Simulation summary

We ran r2SCAN meta-GGA on TaVGa (Imma) and found that its average volume per atom is 15.2 A^3/atom. When Ni2Sn3 (P-3m1) is calculated with HISS (remark: doubtful: it relaxed to a cell whose proportions differ from the given one's by over 8%), the average volume per atom is 18.2 A^3/atom. When rhombohedral F1 Ga1 S1 (R3m) (external pressure of 6 GPa) is calculated with r2SCAN+D3(BJ), the average volume per atom is 16.9 A^3/atom. When rhombohedral Cs1 I1 S3 (R3m) is calculated with DFT (PBEsol) (remark: doubtful), the average volume per atom is 36.4 A^3/atom. When tetragonal Ga1 Ru2 Sc3 (P4/mmm) (biaxial ε∥ = -2%, (001) plane) is calculated with HSE06 hybrid DFT, the average volume per atom is 16.7 A^3/atom. When trigonal Ca2 O3 Zn1 (P-3m1) is calculated with MACE-MPA-0 (machine-learned potential), the average volume per atom is 12.7 A^3/atom. We ran r2SCAN+rVV10 on C18H14ClP (P-1) and found that its average volume per atom is 10.4 A^3/atom. We ran r2SCAN meta-GGA on BaMgCu (P-6m2) and found that its average volume per atom is 31.0 A^3/atom.